Calculated properties

r²SCAN+rVV10 predicts that HgTlSi5As3 (P3m1) has an energy above the lowest-energy combination of other phases of 112 meV per atom and a total density of states (TDOS) at EF of 0.09 per eV per atom.